Calculated properties

ScInAl2O6 in P-3m1 by MACE-MPA-0 (machine-learned potential) => unit-cell volume 109.4 Å³, number of formula units Z 1
orthorhombic MgScAg10 in Imm2, #44 by SevenNet-l3i5 (machine-learned potential) => volume of the unit cell 441.3 Å³, number of formula units Z 2, volume per atom 18.39 Å³